r2SCAN, harmonic predicts that Ga2Al2Hf3Sn2O16 [C2/m] has an upper-to-lower edge frequency ratio of the lowest phonon band gap (r2SCAN, 1 if no gap) of 1, a r2SCAN zero-point vibrational energy of 72.6 meV/atom and a harmonic vibrational entropy at 298 K from r2SCAN of 435 J/(mol K).
r2SCAN, harmonic predicts that LaN₂Ti [Pmmn, no. 59] has an upper-to-lower edge frequency ratio of the lowest phonon band gap (r2SCAN, 1 if no gap) of 1.02, a r2SCAN zero-point vibrational energy of 58.4 meV/atom and a harmonic vibrational entropy at 298 K from r2SCAN of 86.0 J/(mol K).
r2SCAN, harmonic gives Ag3ZrTe4 [P-43m] an upper-to-lower edge frequency ratio of the lowest phonon band gap (r2SCAN, 1 if no gap) of 1.2, a r2SCAN zero-point vibrational energy of 19.1 meV/atom and a harmonic vibrational entropy at 298 K from r2SCAN of 382.4 J/(mol K).
r2SCAN, harmonic gives alpha-NbO2 [I41/a] an upper-to-lower edge frequency ratio of the lowest phonon band gap (r2SCAN, 1 if no gap) of 1.16, a r2SCAN zero-point vibrational energy of 67.1 meV/atom and a harmonic vibrational entropy at 298 K from r2SCAN of 54.9 J/(mol K). As measured, it has a standard entropy of 54.5 J/(mol K) (298 K).
r2SCAN, harmonic gives Fe₂Rh₃Si [P3̄m1, no. 164] an upper-to-lower edge frequency ratio of the lowest phonon band gap (r2SCAN, 1 if no gap) of 1, a r2SCAN zero-point vibrational energy of 36.1 meV/atom and a harmonic vibrational entropy at 298 K from r2SCAN of 178.2 J/(mol K).
r2SCAN, harmonic predicts that Ti5Re4Al [P4/mmm] has an upper-to-lower edge frequency ratio of the lowest phonon band gap (r2SCAN, 1 if no gap) of 1, a r2SCAN zero-point vibrational energy of 39.1 meV/atom and a harmonic vibrational entropy at 298 K from r2SCAN of 280 J/(mol K).
r2SCAN+rVV10, harmonic gives PtSc₂Sn [P2₁/m, no. 11] an upper-to-lower edge frequency ratio of the lowest phonon band gap (r2SCAN, 1 if no gap) of 1, a r2SCAN zero-point vibrational energy of 28.4 meV/atom and a harmonic vibrational entropy at 298 K from r2SCAN of 144.4 J/(mol K).
r2SCAN, harmonic predicts that Ir₂OTi₃Zn [Fd3̄m, no. 227] (element: Zn) has an upper-to-lower edge frequency ratio of the lowest phonon band gap (r2SCAN, 1 if no gap) of 1.08, a r2SCAN zero-point vibrational energy of 39.9 meV/atom, a harmonic vibrational entropy at 298 K from r2SCAN of 198.1 J/(mol K), a zinc phonon band centre ω_av (r2SCAN) of 214 cm⁻¹, a r²SCAN average force constant of zinc of 197 N/m and a 1D u_rms(Zn) at 0 K (r2SCAN) of 0.0382 Å.
r2SCAN+rVV10, harmonic gives Br₆I₈Pt₇ [Cmce, no. 64] an upper-to-lower edge frequency ratio of the lowest phonon band gap (r2SCAN, 1 if no gap) of 1.65, a r2SCAN zero-point vibrational energy of 22.0 meV/atom and a harmonic vibrational entropy at 298 K from r2SCAN of 918 J/(mol K).
r2SCAN, harmonic predicts that Mo₃Ta₂W [P4mm, no. 99] has an upper-to-lower edge frequency ratio of the lowest phonon band gap (r2SCAN, 1 if no gap) of 1, a r2SCAN zero-point vibrational energy of 33.9 meV/atom and a harmonic vibrational entropy at 298 K from r2SCAN of 181.2 J/(mol K).
r2SCAN+rVV10, harmonic gives BeTe₂Zn [I4̄2d, no. 122] an upper-to-lower edge frequency ratio of the lowest phonon band gap (r2SCAN, 1 if no gap) of 1.14, a r2SCAN zero-point vibrational energy of 37.7 meV/atom and a harmonic vibrational entropy at 298 K from r2SCAN of 133.2 J/(mol K).
r2SCAN+rVV10, harmonic predicts that Pb3TiO5 [P21/m] has an upper-to-lower edge frequency ratio of the lowest phonon band gap (r2SCAN, 1 if no gap) of 1.1, a r2SCAN zero-point vibrational energy of 50.9 meV/atom and a harmonic vibrational entropy at 298 K from r2SCAN of 253.8 J/(mol K).
r2SCAN, harmonic predicts that Al₃CoO₆ [Pc, no. 7] has an upper-to-lower edge frequency ratio of the lowest phonon band gap (r2SCAN, 1 if no gap) of 1, a r2SCAN zero-point vibrational energy of 91.8 meV/atom and a harmonic vibrational entropy at 298 K from r2SCAN of 105 J/(mol K).
r2SCAN, harmonic gives B2 RhZn an upper-to-lower edge frequency ratio of the lowest phonon band gap (r2SCAN, 1 if no gap) of 1, a r2SCAN zero-point vibrational energy of 31.3 meV/atom and a harmonic vibrational entropy at 298 K from r2SCAN of 65.2 J/(mol K).
r2SCAN+rVV10, harmonic gives stannite Cu₂HgSnTe₄ an upper-to-lower edge frequency ratio of the lowest phonon band gap (r2SCAN, 1 if no gap) of 1, a r2SCAN zero-point vibrational energy of 20.7 meV/atom and a harmonic vibrational entropy at 298 K from r2SCAN of 360.0 J/(mol K).
r2SCAN, harmonic predicts that In4C4PH12ClF12 [F-43m] has an upper-to-lower edge frequency ratio of the lowest phonon band gap (r2SCAN, 1 if no gap) of 1.04, a r2SCAN zero-point vibrational energy of 147.4 meV/atom and a harmonic vibrational entropy at 298 K from r2SCAN of 605 J/(mol K).